## BaScSiF in P4/nmm, #129, (100) in-plane biaxial strain of +1.5%, no out-of-plane cell relaxation
MACE-MPA-0 (machine-learned potential) results
softest optical mode frequency at q = 0 (negative if unstable): 55.38 1/cm

## Cs2HfCl6 in Fm-3m
DFT (PBEsol) results
softest optical mode frequency at q = 0 (negative if unstable): 45.34 1/cm

## MgB2C2 in I4/mcm, #140
PET-OMAD-S (machine-learned potential) results
softest optical mode frequency at q = 0 (negative if unstable): -148.5 1/cm

## Ir2Au5 in C2/m, #12
DFT (PBEsol) results
softest optical mode frequency at q = 0 (negative if unstable): 62.70 1/cm

## D022 VPt3 in I4/mmm, #139, uniaxial strain ∥ [110]: +1.5%
MEAM (force field) results
softest optical mode frequency at q = 0 (negative if unstable): 117.4 1/cm

## SrTe in P6_3/mmc, #194
DFT (PBEsol) results
softest optical mode frequency at q = 0 (negative if unstable): 79.74 1/cm
κ_l,avg (300 K): 4.629 W m⁻¹ K⁻¹
lattice thermal conductivity perpendicular to the c axis at 300 K: 4.139 W m⁻¹ K⁻¹
κ_L along the c axis at 300 K: 5.610 W m⁻¹ K⁻¹
directionally averaged lattice thermal conductivity at 300 K without isotope scattering: 4.722 W m⁻¹ K⁻¹

## NiTa in P4/nmm, #129
SevenNet-l3i5 (machine-learned potential) results
softest optical mode frequency at q = 0 (negative if unstable): 90.40 1/cm

## Mg3SnS4 in P4/mmm, #123
CHGNet 0.3.0 (machine-learned potential) results
softest optical mode frequency at q = 0 (negative if unstable): -110.0 1/cm